Computed values

r²SCAN+rVV10 gives rhombohedral Sb₄Se₃ (space group R-3m) a phonon contribution to the entropy (T = 50 K) of 59.5 J/(mol K), a phonon contribution to the entropy (T = 100 K) of 142.1 J/(mol K), a phonon contribution to the entropy (T = 200 K) of 250.6 J/(mol K), a phonon contribution to the entropy (T = 298 K) of 317.8 J/(mol K), a phonon contribution to the entropy (T = 600 K) of 438.2 J/(mol K) and a phonon contribution to the entropy (T = 1000 K) of 527.1 J/(mol K).
r²SCAN+U predicts that Ba2V3O9 (space group P21) has a phonon contribution to the entropy (T = 50 K) of 35 J/(mol K), a phonon contribution to the entropy (T = 100 K) of 99 J/(mol K), a phonon contribution to the entropy (T = 200 K) of 221 J/(mol K), a phonon contribution to the entropy (T = 298 K) of 316 J/(mol K), a phonon contribution to the entropy (T = 600 K) of 522 J/(mol K) and a phonon contribution to the entropy (T = 1000 K) of 690 J/(mol K).
r²SCAN+U predicts that orthorhombic InWO₄ (space group Cmmm) has a phonon contribution to the entropy (T = 50 K) of 7.2 J/(mol K), a phonon contribution to the entropy (T = 100 K) of 28.2 J/(mol K), a phonon contribution to the entropy (T = 200 K) of 74.4 J/(mol K), a phonon contribution to the entropy (T = 298 K) of 115.2 J/(mol K), a phonon contribution to the entropy (T = 600 K) of 204.0 J/(mol K) and a phonon contribution to the entropy (T = 1000 K) of 276.6 J/(mol K).
DFT (r2SCAN) predicts that rhombohedral Li₈CeO₆ (space group R-3) has a phonon contribution to the entropy (T = 50 K) of 8 J/(mol K), a phonon contribution to the entropy (T = 100 K) of 42 J/(mol K), a phonon contribution to the entropy (T = 200 K) of 142 J/(mol K), a phonon contribution to the entropy (T = 298 K) of 242 J/(mol K), a phonon contribution to the entropy (T = 600 K) of 464 J/(mol K) and a phonon contribution to the entropy (T = 1000 K) of 645 J/(mol K).
r²SCAN+rVV10 predicts that As2Se3 (space group P-1) has a phonon contribution to the entropy (T = 50 K) of 39.5 J/(mol K), a phonon contribution to the entropy (T = 100 K) of 86.5 J/(mol K), a phonon contribution to the entropy (T = 200 K) of 156.0 J/(mol K), a phonon contribution to the entropy (T = 298 K) of 202.0 J/(mol K), a phonon contribution to the entropy (T = 600 K) of 286.5 J/(mol K) and a phonon contribution to the entropy (T = 1000 K) of 350.0 J/(mol K). In experiments on As2Se3 (phase not stated), the standard entropy is 46.5 cal/(mol K) (298 K).
DFT (r2SCAN) gives Ba3Cu3Sc4O12 (space group I4/mcm) a phonon contribution to the entropy (T = 50 K) of 42 J/(mol K), a phonon contribution to the entropy (T = 100 K) of 139 J/(mol K), a phonon contribution to the entropy (T = 200 K) of 337 J/(mol K), a phonon contribution to the entropy (T = 298 K) of 502 J/(mol K), a phonon contribution to the entropy (T = 600 K) of 845 J/(mol K) and a phonon contribution to the entropy (T = 1000 K) of 1115 J/(mol K).
DFT (r2SCAN) gives tetragonal Mo₅B₂P (space group I4/mcm) a phonon contribution to the entropy (T = 50 K) of 10.4 J/(mol K), a phonon contribution to the entropy (T = 100 K) of 48.0 J/(mol K), a phonon contribution to the entropy (T = 200 K) of 125.6 J/(mol K), a phonon contribution to the entropy (T = 298 K) of 187.2 J/(mol K), a phonon contribution to the entropy (T = 600 K) of 313.6 J/(mol K) and a phonon contribution to the entropy (T = 1000 K) of 412.0 J/(mol K).
r²SCAN+rVV10 predicts that orthorhombic CsPSeS₂ (space group Immm) has a phonon contribution to the entropy (T = 50 K) of 36.0 J/(mol K), a phonon contribution to the entropy (T = 100 K) of 79.5 J/(mol K), a phonon contribution to the entropy (T = 200 K) of 141.5 J/(mol K), a phonon contribution to the entropy (T = 298 K) of 184.0 J/(mol K), a phonon contribution to the entropy (T = 600 K) of 265.0 J/(mol K) and a phonon contribution to the entropy (T = 1000 K) of 327.5 J/(mol K).
r²SCAN+rVV10 gives orthorhombic Ga₅P₃Te₃ (space group Pmm2) a phonon contribution to the entropy (T = 50 K) of 48 J/(mol K), a phonon contribution to the entropy (T = 100 K) of 131 J/(mol K), a phonon contribution to the entropy (T = 200 K) of 267 J/(mol K), a phonon contribution to the entropy (T = 298 K) of 363 J/(mol K), a phonon contribution to the entropy (T = 600 K) of 546 J/(mol K) and a phonon contribution to the entropy (T = 1000 K) of 684 J/(mol K).
DFT (r2SCAN) predicts that tetragonal TiPd₄Al₅ (space group P4/mmm) has a phonon contribution to the entropy (T = 50 K) of 28 J/(mol K), a phonon contribution to the entropy (T = 100 K) of 95 J/(mol K), a phonon contribution to the entropy (T = 200 K) of 216 J/(mol K), a phonon contribution to the entropy (T = 298 K) of 304 J/(mol K), a phonon contribution to the entropy (T = 600 K) of 470 J/(mol K) and a phonon contribution to the entropy (T = 1000 K) of 596 J/(mol K).
DFT (r2SCAN) gives trigonal LaScTeO₆ (space group P-31c) a phonon contribution to the entropy (T = 50 K) of 13.5 J/(mol K), a phonon contribution to the entropy (T = 100 K) of 45.9 J/(mol K), a phonon contribution to the entropy (T = 200 K) of 114.3 J/(mol K), a phonon contribution to the entropy (T = 298 K) of 175.5 J/(mol K), a phonon contribution to the entropy (T = 600 K) of 308.7 J/(mol K) and a phonon contribution to the entropy (T = 1000 K) of 418.5 J/(mol K).
DFT (r2SCAN) predicts that ErPtSb (space group F-43m) has a phonon contribution to the entropy (T = 50 K) of 16.2 J/(mol K), a phonon contribution to the entropy (T = 100 K) of 48.6 J/(mol K), a phonon contribution to the entropy (T = 200 K) of 93.9 J/(mol K), a phonon contribution to the entropy (T = 298 K) of 122.7 J/(mol K), a phonon contribution to the entropy (T = 600 K) of 174.0 J/(mol K) and a phonon contribution to the entropy (T = 1000 K) of 212.1 J/(mol K).